Formula, Symmetry, Method, Result
Cu2In2SSe3, No. 5, MACE-MPA-0 (machine-learned potential), conventional cell volume 391.9 Å³; number of formula units Z 2; volume per atom 24.49 Å³
TiC, P-6m2, GFN1-xTB (tight binding), conventional cell volume 21.06 Å³; number of atoms in the cell 2
C6H10Cl4N4Sn, No. 2, rVV10, conventional cell volume (25 atoms) 336.4 Å³
W5As4, No. 87, DFT (PBEsol), conventional cell volume 299.2 Å³; number of formula units Z 2